{"compound": "ordered ZnTe0.8Se0.2", "space_group": "P3m1", "system": "Li_i defect", "method": "r²SCAN", "remark": "may include the filling of a band", "binding energy of an extra lithium atom to the host lattice [eV]": -0.19, "single-Li insertion potential [V]": -0.19}